Computed values

- WGa15Ge4Sb8Te4 (Cm): r²SCAN+rVV10 cell volume V 1755 Å³, number of formula units Z 2